DFT results

[r2SCAN+rVV10] Pt3GeBi5 (P31m, No. 157): shortest Pt–Ge bond length = 2.50 Å, shortest Pt–Bi bond length = 2.78 Å